First-principles data

wurtzite boron nitride; HSEsol; cell volume V 23.08 Å³; number of formula units Z 2
SnGe7Si4 (P3m1); PET-MAD-S 1.6 (machine-learned potential); cell volume V (Z = 1) 274.5 Å³
GeZrTi$_2$O$_8$ (P-4m2, tetragonal); MACE-MPA-0 (machine-learned potential); cell volume V 130.2 Å³; number of formula units Z 1
InGeO$_3$ (C2/m, monoclinic); DFT (r2SCAN); cell volume V 266.8 Å³; number of atoms in the cell 20
Hf$_3$Ti$_4$TaN$_8$ (R-3m, rhombohedral); DFT (r2SCAN); cell volume V (hexagonal axes, 48 atoms) 502.1 Å³
BaSc$_2$HfO$_6$ (R32, rhombohedral); DFT-PBE; cell volume V (hexagonal axes, Z = 3) 405.2 Å³; volume per atom 13.51 Å³
Sc$_3$SbTe$_2$ (C2/c, monoclinic); DFT (r2SCAN); cell volume V 615.2 Å³; number of atoms in the cell 24
zinc-blende ZnSe (F-43m); PET-OMAD-S (machine-learned potential); cell volume V (Z = 4) 179.0 Å³
HfGeN$_2$ (P4/nmm, tetragonal); DFT-PBE; cell volume V (8 atoms) 108.2 Å³
ordered Sc$_{0.75}$Al$_{0.25}$N (R-3m, rhombohedral); r²SCAN+rVV10; cell volume V (hexagonal axes, 24 atoms) 253.0 Å³
Mn$_2$CoCuSb$_2$ (P-4m2, tetragonal); DFT-PBEsol; cell volume V (6 atoms) 100.6 Å³
RbSrTiNbO$_6$ (Pm, monoclinic); hybrid DFT (HSE06); cell volume V 256.0 Å³; number of atoms in the cell 20; volume per atom 12.80 Å³
Co$_3$Ag$_2$Cu$_3$ (P3m1, trigonal); EAM (force field); cell volume V 105.5 Å³; number of atoms in the cell 8
NbTiMo$_4$ (P3m1, trigonal); BEEF-vdW; cell volume V 97.07 Å³; number of atoms in the cell 6
In$_4$AsN$_3$ (Cm, monoclinic); DFT (LDA); cell volume V (16 atoms) 288.7 Å³
Tl2TiI4Cl2 (C2/m); r²SCAN+rVV10; cell volume V 598.7 Å³; number of atoms in the cell 18
NbWRuC3 (Amm2); LAK; cell volume V (Z = 2) 129.0 Å³; volume per atom 10.75 Å³
1T-moly disulfide; optB86b-vdW; cell volume V (3 atoms) 52.92 Å³; volume per atom 17.64 Å³
Sr$_4$Fe$_3$O$_{10}$ (I4/mmm, tetragonal); r²SCAN+U; cell volume V (Z = 2) 412.8 Å³
Ba2BiInO6 (R-3); DFT (r2SCAN); cell volume V (hexagonal axes) 454.8 Å³; number of atoms in the cell 30; volume per atom 15.16 Å³
BaCa$_3$Mg$_4$P$_4$H$_4$ (I4mm, tetragonal); DFT (r2SCAN); cell volume V 598.7 Å³; number of formula units Z 2; volume per atom 18.71 Å³
weberite-type La$_3$TaO$_7$; DFT (r2SCAN); cell volume V 669.7 Å³; number of atoms in the cell 44; volume per atom 15.22 Å³
ordered Hf$_{0.5}$Ti$_{0.5}$O$_2$ (P-42$_1$m, tetragonal); MACE-MPA-0 (machine-learned potential); cell volume V 140.2 Å³; number of atoms in the cell 12; volume per atom 11.68 Å³
HgCdS$_2$ (Ibam, orthorhombic); r²SCAN+rVV10; cell volume V 386.6 Å³; number of formula units Z 4
KLaTc$_2$O$_6$ (Cmmm, orthorhombic); DFT (r2SCAN); cell volume V (Z = 4) 496.8 Å³
Ba$_2$SrSnSe$_3$S (Pm, monoclinic); DFT (r2SCAN); cell volume V (Z = 1) 258.3 Å³
C5H5CdCl3N4 (P21/c); r²SCAN+rVV10; cell volume V (72 atoms) 951.8 Å³
CuSc$_2$InN (P4/mmm, tetragonal); N12; cell volume V 78.55 Å³; number of atoms in the cell 5; volume per atom 15.71 Å³
breithauptite (nickel monoantimonide) (P6$_3$/mmc, hexagonal); DFT-PBEsol; cell volume V 67.29 Å³; number of atoms in the cell 4
Ca$_2$BiNbO$_6$ (I4/m, tetragonal); DFT-PBEsol; cell volume V 278.2 Å³; number of atoms in the cell 20; volume per atom 13.91 Å³
SnGe$_2$Sb (P-3m1, trigonal); r²SCAN+rVV10; cell volume V 2066 Å³; number of atoms in the cell 80
MgZnS2 (Pna21); DFT (r2SCAN); cell volume V 337.9 Å³; number of formula units Z 4; volume per atom 21.12 Å³